With DFT (r2SCAN), we obtain for Tl2TiO3 (Pnma) a constant-volume heat capacity at 50 K of 49.2 J/(mol K), a constant-volume heat capacity at 100 K of 76.2 J/(mol K), a constant-volume heat capacity at 200 K of 108.6 J/(mol K), a constant-volume heat capacity at 298 K of 124.8 J/(mol K), a constant-volume heat capacity at 600 K of 141.6 J/(mol K) and a constant-volume heat capacity at 1000 K of 146.4 J/(mol K).
Calculations on Rb2CuVS4 (Fddd) with r2SCAN+rVV10 yield a constant-volume heat capacity at 50 K of 69.6 J/(mol K), a constant-volume heat capacity at 100 K of 120.0 J/(mol K), a constant-volume heat capacity at 200 K of 164.0 J/(mol K), a constant-volume heat capacity at 298 K of 180.8 J/(mol K), a constant-volume heat capacity at 600 K of 194.4 J/(mol K) and a constant-volume heat capacity at 1000 K of 197.6 J/(mol K).
Calculations on TlSrF5 (C2/c) with DFT (r2SCAN) yield a constant-volume heat capacity at 50 K of 34.3 J/(mol K), a constant-volume heat capacity at 100 K of 84.7 J/(mol K), a constant-volume heat capacity at 200 K of 137.2 J/(mol K), a constant-volume heat capacity at 298 K of 155.4 J/(mol K), a constant-volume heat capacity at 600 K of 169.4 J/(mol K) and a constant-volume heat capacity at 1000 K of 172.9 J/(mol K).
Calculations on GdGaGe2O7 (P21/c) with DFT (r2SCAN) yield a constant-volume heat capacity at 50 K of 32 J/(mol K), a constant-volume heat capacity at 100 K of 87 J/(mol K), a constant-volume heat capacity at 200 K of 160 J/(mol K), a constant-volume heat capacity at 298 K of 201 J/(mol K), a constant-volume heat capacity at 600 K of 250 J/(mol K) and a constant-volume heat capacity at 1000 K of 265 J/(mol K).
Calculations on ordered Hg0.5Zn0.5Te (Pna21) with r2SCAN+rVV10 yield a constant-volume heat capacity at 50 K of 25.8 J/(mol K), a constant-volume heat capacity at 100 K of 40.0 J/(mol K), a constant-volume heat capacity at 200 K of 47.0 J/(mol K), a constant-volume heat capacity at 298 K of 48.6 J/(mol K), a constant-volume heat capacity at 600 K of 49.6 J/(mol K) and a constant-volume heat capacity at 1000 K of 49.8 J/(mol K).
Calculations on Zn2InSbO6 (R3) with DFT (r2SCAN) yield a constant-volume heat capacity at 50 K of 31 J/(mol K), a constant-volume heat capacity at 100 K of 83 J/(mol K), a constant-volume heat capacity at 200 K of 155 J/(mol K), a constant-volume heat capacity at 298 K of 194 J/(mol K), a constant-volume heat capacity at 600 K of 232 J/(mol K) and a constant-volume heat capacity at 1000 K of 243 J/(mol K).
Calculations on BaFe2(P2O7)F2 (Pmmn) with r2SCAN+U yield a constant-volume heat capacity at 50 K of 48 J/(mol K), a constant-volume heat capacity at 100 K of 122 J/(mol K), a constant-volume heat capacity at 200 K of 206 J/(mol K), a constant-volume heat capacity at 298 K of 251 J/(mol K), a constant-volume heat capacity at 600 K of 311 J/(mol K) and a constant-volume heat capacity at 1000 K of 333 J/(mol K).
With r2SCAN+U, we obtain for Ba2GaMoO6 (I4/mmm) a constant-volume heat capacity at 50 K of 33 J/(mol K), a constant-volume heat capacity at 100 K of 94 J/(mol K), a constant-volume heat capacity at 200 K of 171 J/(mol K), a constant-volume heat capacity at 298 K of 205 J/(mol K), a constant-volume heat capacity at 600 K of 236 J/(mol K) and a constant-volume heat capacity at 1000 K of 244 J/(mol K).
With DFT (r2SCAN), we obtain for CsBrF4 (Immm) a constant-volume heat capacity at 50 K of 58.2 J/(mol K), a constant-volume heat capacity at 100 K of 90.0 J/(mol K), a constant-volume heat capacity at 200 K of 120.6 J/(mol K), a constant-volume heat capacity at 298 K of 133.8 J/(mol K), a constant-volume heat capacity at 600 K of 145.2 J/(mol K) and a constant-volume heat capacity at 1000 K of 148.2 J/(mol K).
Calculations on MgNH (P6/m) with DFT (r2SCAN) yield a constant-volume heat capacity at 50 K of 4.2 J/(mol K), a constant-volume heat capacity at 100 K of 13.5 J/(mol K), a constant-volume heat capacity at 200 K of 33.6 J/(mol K), a constant-volume heat capacity at 298 K of 46.2 J/(mol K), a constant-volume heat capacity at 600 K of 60.3 J/(mol K) and a constant-volume heat capacity at 1000 K of 65.7 J/(mol K).
With DFT (r2SCAN), we obtain for Ag2SeO4 (Fddd) a constant-volume heat capacity at 50 K of 56.7 J/(mol K), a constant-volume heat capacity at 100 K of 88.9 J/(mol K), a constant-volume heat capacity at 200 K of 121.8 J/(mol K), a constant-volume heat capacity at 298 K of 140.0 J/(mol K), a constant-volume heat capacity at 600 K of 162.4 J/(mol K) and a constant-volume heat capacity at 1000 K of 170.1 J/(mol K).
Calculations on MgBeSn2As4 (I-4) with r2SCAN+rVV10 yield a constant-volume heat capacity at 50 K of 56.0 J/(mol K), a constant-volume heat capacity at 100 K of 111.2 J/(mol K), a constant-volume heat capacity at 200 K of 162.4 J/(mol K), a constant-volume heat capacity at 298 K of 180.0 J/(mol K), a constant-volume heat capacity at 600 K of 194.4 J/(mol K) and a constant-volume heat capacity at 1000 K of 197.6 J/(mol K).
With DFT (r2SCAN), we obtain for Tb2Ni2Al (Immm) a constant-volume heat capacity at 50 K of 47.5 J/(mol K), a constant-volume heat capacity at 100 K of 88.0 J/(mol K), a constant-volume heat capacity at 200 K of 112.5 J/(mol K), a constant-volume heat capacity at 298 K of 119.0 J/(mol K), a constant-volume heat capacity at 600 K of 123.0 J/(mol K) and a constant-volume heat capacity at 1000 K of 124.0 J/(mol K).
Calculations on La4Ge3S12 (R3c) with DFT (r2SCAN) yield a constant-volume heat capacity at 50 K of 131 J/(mol K), a constant-volume heat capacity at 100 K of 266 J/(mol K), a constant-volume heat capacity at 200 K of 390 J/(mol K), a constant-volume heat capacity at 298 K of 429 J/(mol K), a constant-volume heat capacity at 600 K of 462 J/(mol K) and a constant-volume heat capacity at 1000 K of 469 J/(mol K).
With DFT (r2SCAN), we obtain for ordered PbZr0.2Ti0.8O3 (Cmm2) a constant-volume heat capacity at 50 K of 25.0 J/(mol K), a constant-volume heat capacity at 100 K of 51.0 J/(mol K), a constant-volume heat capacity at 200 K of 85.0 J/(mol K), a constant-volume heat capacity at 298 K of 101.0 J/(mol K), a constant-volume heat capacity at 600 K of 117.5 J/(mol K) and a constant-volume heat capacity at 1000 K of 122.0 J/(mol K).
Calculations on CaMgGe2O6 (C2/c) with DFT (r2SCAN) yield a constant-volume heat capacity at 50 K of 20 J/(mol K), a constant-volume heat capacity at 100 K of 70 J/(mol K), a constant-volume heat capacity at 200 K of 143 J/(mol K), a constant-volume heat capacity at 298 K of 183 J/(mol K), a constant-volume heat capacity at 600 K of 227 J/(mol K) and a constant-volume heat capacity at 1000 K of 241 J/(mol K).
With r2SCAN+rVV10, we obtain for In4Te3 (Pnnm) a constant-volume heat capacity at 50 K of 104.3 J/(mol K), a constant-volume heat capacity at 100 K of 148.4 J/(mol K), a constant-volume heat capacity at 200 K of 167.3 J/(mol K), a constant-volume heat capacity at 298 K of 170.8 J/(mol K), a constant-volume heat capacity at 600 K of 173.6 J/(mol K) and a constant-volume heat capacity at 1000 K of 174.3 J/(mol K).
Calculations on Mn11Pd21 (P4/mmm) with DFT (r2SCAN) yield a constant-volume heat capacity at 50 K of 243 J/(mol K), a constant-volume heat capacity at 100 K of 547 J/(mol K), a constant-volume heat capacity at 200 K of 720 J/(mol K), a constant-volume heat capacity at 298 K of 762 J/(mol K), a constant-volume heat capacity at 600 K of 790 J/(mol K) and a constant-volume heat capacity at 1000 K of 794 J/(mol K).
Calculations on cubic antiperovskite K3AuO with r2SCAN+rVV10 yield a constant-volume heat capacity at 50 K of 66.0 J/(mol K), a constant-volume heat capacity at 100 K of 94.0 J/(mol K), a constant-volume heat capacity at 200 K of 113.5 J/(mol K), a constant-volume heat capacity at 298 K of 119.5 J/(mol K), a constant-volume heat capacity at 600 K of 123.5 J/(mol K) and a constant-volume heat capacity at 1000 K of 124.0 J/(mol K).
Calculations on NaSCN (Pnma) with DFT (r2SCAN) yield a constant-volume heat capacity at 50 K of 24.8 J/(mol K), a constant-volume heat capacity at 100 K of 48.8 J/(mol K), a constant-volume heat capacity at 200 K of 68.0 J/(mol K), a constant-volume heat capacity at 298 K of 77.2 J/(mol K), a constant-volume heat capacity at 600 K of 88.0 J/(mol K) and a constant-volume heat capacity at 1000 K of 93.6 J/(mol K).
Calculations on Ag2GeTeO6 (P-31c) with DFT (r2SCAN) yield a constant-volume heat capacity at 50 K of 49 J/(mol K), a constant-volume heat capacity at 100 K of 91 J/(mol K), a constant-volume heat capacity at 200 K of 153 J/(mol K), a constant-volume heat capacity at 298 K of 191 J/(mol K), a constant-volume heat capacity at 600 K of 231 J/(mol K) and a constant-volume heat capacity at 1000 K of 242 J/(mol K).
With DFT (r2SCAN), we obtain for Bi7O5F11 (C2) a constant-volume heat capacity at 50 K of 147 J/(mol K), a constant-volume heat capacity at 100 K of 301 J/(mol K), a constant-volume heat capacity at 200 K of 448 J/(mol K), a constant-volume heat capacity at 298 K of 506 J/(mol K), a constant-volume heat capacity at 600 K of 554 J/(mol K) and a constant-volume heat capacity at 1000 K of 566 J/(mol K).
With r2SCAN+rVV10, we obtain for TlBiTe2 (R-3m) a constant-volume heat capacity at 50 K of 70.8 J/(mol K), a constant-volume heat capacity at 100 K of 90.8 J/(mol K), a constant-volume heat capacity at 200 K of 97.2 J/(mol K), a constant-volume heat capacity at 298 K of 98.8 J/(mol K), a constant-volume heat capacity at 600 K of 99.6 J/(mol K) and a constant-volume heat capacity at 1000 K of 99.6 J/(mol K).
With DFT (r2SCAN), we obtain for LiFeAs (P4/nmm) a constant-volume heat capacity at 50 K of 13.5 J/(mol K), a constant-volume heat capacity at 100 K of 38.4 J/(mol K), a constant-volume heat capacity at 200 K of 61.2 J/(mol K), a constant-volume heat capacity at 298 K of 68.1 J/(mol K), a constant-volume heat capacity at 600 K of 73.2 J/(mol K) and a constant-volume heat capacity at 1000 K of 74.1 J/(mol K).
Calculations on MgBr2·2H2O (C2/m) with r2SCAN+rVV10 yield a constant-volume heat capacity at 50 K of 44.1 J/(mol K), a constant-volume heat capacity at 100 K of 84.6 J/(mol K), a constant-volume heat capacity at 200 K of 126.9 J/(mol K), a constant-volume heat capacity at 298 K of 148.5 J/(mol K), a constant-volume heat capacity at 600 K of 172.8 J/(mol K) and a constant-volume heat capacity at 1000 K of 187.2 J/(mol K).
With r2SCAN+U, we obtain for BaV(PO4)2 (C2/m) a constant-volume heat capacity at 50 K of 35 J/(mol K), a constant-volume heat capacity at 100 K of 84 J/(mol K), a constant-volume heat capacity at 200 K of 155 J/(mol K), a constant-volume heat capacity at 298 K of 198 J/(mol K), a constant-volume heat capacity at 600 K of 260 J/(mol K) and a constant-volume heat capacity at 1000 K of 283 J/(mol K).
Calculations on thortveitite-type Tm2Si2O7 with DFT (r2SCAN) yield a constant-volume heat capacity at 50 K of 30 J/(mol K), a constant-volume heat capacity at 100 K of 77 J/(mol K), a constant-volume heat capacity at 200 K of 145 J/(mol K), a constant-volume heat capacity at 298 K of 187 J/(mol K), a constant-volume heat capacity at 600 K of 242 J/(mol K) and a constant-volume heat capacity at 1000 K of 262 J/(mol K).
Calculations on YCo4B4 (P42/nmc) with DFT (r2SCAN) yield a constant-volume heat capacity at 50 K of 18.9 J/(mol K), a constant-volume heat capacity at 100 K of 68.4 J/(mol K), a constant-volume heat capacity at 200 K of 137.7 J/(mol K), a constant-volume heat capacity at 298 K of 172.8 J/(mol K), a constant-volume heat capacity at 600 K of 208.8 J/(mol K) and a constant-volume heat capacity at 1000 K of 218.7 J/(mol K).
With r2SCAN+U, we obtain for Li2CrCl4 (C2/m) a constant-volume heat capacity at 50 K of 46.2 J/(mol K), a constant-volume heat capacity at 100 K of 104.3 J/(mol K), a constant-volume heat capacity at 200 K of 149.1 J/(mol K), a constant-volume heat capacity at 298 K of 162.4 J/(mol K), a constant-volume heat capacity at 600 K of 171.5 J/(mol K) and a constant-volume heat capacity at 1000 K of 173.6 J/(mol K).
Calculations on NbRhSi (Pnma) with DFT (r2SCAN) yield a constant-volume heat capacity at 50 K of 10.8 J/(mol K), a constant-volume heat capacity at 100 K of 33.9 J/(mol K), a constant-volume heat capacity at 200 K of 57.6 J/(mol K), a constant-volume heat capacity at 298 K of 66.0 J/(mol K), a constant-volume heat capacity at 600 K of 72.3 J/(mol K) and a constant-volume heat capacity at 1000 K of 73.8 J/(mol K).
Calculations on calcium ferrite-type MgAl2O4 (Pnma) with DFT (r2SCAN) yield a constant-volume heat capacity at 50 K of 4.2 J/(mol K), a constant-volume heat capacity at 100 K of 25.9 J/(mol K), a constant-volume heat capacity at 200 K of 81.2 J/(mol K), a constant-volume heat capacity at 298 K of 116.9 J/(mol K), a constant-volume heat capacity at 600 K of 156.1 J/(mol K) and a constant-volume heat capacity at 1000 K of 167.3 J/(mol K). Experimentally, MgAl2O4 (Fd-3m) has a heat capacity of 27.71 cal/(mol K) (298 K).
Calculations on skutterudite BaRu4Sb12 with DFT (r2SCAN) yield a constant-volume heat capacity at 50 K of 153 J/(mol K), a constant-volume heat capacity at 100 K of 306 J/(mol K), a constant-volume heat capacity at 200 K of 388 J/(mol K), a constant-volume heat capacity at 298 K of 406 J/(mol K), a constant-volume heat capacity at 600 K of 420 J/(mol K) and a constant-volume heat capacity at 1000 K of 423 J/(mol K).